First-principles data

[rev-vdW-DF2] Pb2In2Se5 in P-3m1, trigonal: unit cell volume (9 atoms) = 245.0 Å³, volume per atom = 27.22 Å³
[r2SCAN+rVV10] Ga2H3P3O9 in P6_3/m, hexagonal: unit-cell volume (Z = 2) = 382.8 Å³
[r2SCAN] Fe2CoPt in P-6m2: unit cell volume = 51.84 Å³, number of formula units Z = 1, volume per atom = 12.96 Å³
[r2SCAN] Mg2MnH7 in P-42_1m, tetragonal: unit cell volume = 145.8 Å³, number of atoms in the cell = 20